Calculated properties

formula & symmetry & theory & unit cell volume [Å³] & number of atoms in the cell \\
\hline
LaNbO$_{4}$ & I4$_{1}$/amd, tetragonal & OFR2 & 388.5 & 24 \\
stannite Cu$_{2}$HgGeS$_{4}$ & - & SevenNet-0 (machine-learned potential) & 327.5 & 16 \\